Simulation summary

r2SCAN with HSE06 band edges predicts that O-site F in orthorhombic BaGe2O5 (Cmce, no. 64) (site 8e, (x, y, z) = (0.25, 0.25, 0.25), μ limit with the lowest defect E_form) has an E_f(q = +1, E_F = E_VBM) of -2.34 eV, an E_f(q = 0, E_F = E_VBM) of 1.54 eV and an E_f(q = -1, E_F = E_VBM) of 6.11 eV.

r2SCAN+U gives triclinic NiZnP2O7 (P-1, no. 2) (600 K) a median heat-carrier MFP of 12 nm, a median group velocity of heat-carrying phonons of 3.5 km s⁻¹ and a median lifetime of the phonons responsible for heat conduction of 3.1 ps.

DFT (PBEsol) gives rhombohedral InLuSe2 (R3m, no. 160) (under biaxial strain of -1% in the (0001) plane) (remark: without LO-TO splitting) a highest-frequency Γ mode without LO–TO splitting of 168 cm-1.

DFT (r2SCAN) predicts that MnFe2Ni (I4/mmm) has a lightness in the CIE L*a*b* color space of 81, a color coordinate a* of 2, a b* (CIELAB color) of -3 and a chroma (C*_ab) of 4.

r2SCAN with hybrid band edges predicts that an a-Sc0.6Ge0.4O1.7 gate dielectric on 4H-SiC (remark: a learned potential made the glass) has a valence band offset (barrier for holes) of 2.313 eV.

DFT (r2SCAN) gives orthorhombic Ta3LuO9 (Pnma, no. 62) a distance to the convex hull of 21 meV per atom, a cohesive energy E_c of 7.41 eV/atom, a density of 9.61 g/cm³ and a spin-orbit-corrected formation energy per atom of -3.264 eV/atom.

DFT (r2SCAN) predicts that La2Ru2Ga2C (C2/m) has a 5d orbital population per La atom (occupied states) of 2.0, a centre of gravity of the occupied La 5d states with respect to the Fermi energy of -2.33 eV, a 4f orbital population per La atom (occupied states) of 0.2, a centre of gravity of the occupied La 4f states with respect to the Fermi energy of -1.74 eV, a 4d orbital population per Ru atom (occupied states) of 7.2 and a centre of gravity of the occupied Ru 4d states with respect to the Fermi energy of -2.46 eV.

DFT (r2SCAN) predicts that rhombohedral PaBiLi2O6 (R-3, no. 148) has a heat of formation of -2.35 eV/atom.

r2SCAN+SOC gives holes in the valence band of tetragonal ordered CdTe0.25Se0.5S0.25 (I-42m, no. 121) (remark: The undoped crystal's own electrons and holes change the coefficient by 10 μV/K or more up to 10¹⁸ per cm³ at 900 K, and the second set's often at heavier doping and lower temperature too. Those values hang on the gap, and on giving electrons and holes the same relaxation time. r2SCAN usually makes a gap too narrow. HSE06 gives these bands a gap of 1.43 eV) a Seebeck coefficient S at T = 600 K and doping concentration 1e+18 cm⁻³ of 610 uV/K, a Seebeck coefficient S at T = 600 K and doping concentration 1e+19 cm⁻³ of 413 uV/K, a Seebeck coefficient S at T = 600 K and doping concentration 1e+20 cm⁻³ of 229 uV/K and a Seebeck coefficient S at T = 600 K and doping concentration 1e+21 cm⁻³ of 92 uV/K.

DFT (r2SCAN) gives hexagonal Y10Ge3Bi3 (P-62m, no. 189) an unscreened Drude plasma frequency ħω_p of 2.27 eV, a lowest principal unscreened plasma frequency of 2.09 eV, a lowest-energy plasmon of 14.10 eV, a solar absorptance of an opaque sample of 55 %, a luminous transmittance of a 10 nm thick film of 32 % and a width of the photon-energy range with hyperbolic dispersion of 0.00 eV.

r2SCAN+U gives SrLa3Ni2O8 (Amm2) a saturation magnetic polarisation J_s of 0.19 T.

r2SCAN+rVV10 gives HfO2(011) [Pbca] covered by Ag(111) (remark: this method failed a lab check: work of separation) a W_sep of 0.952 J/m^2.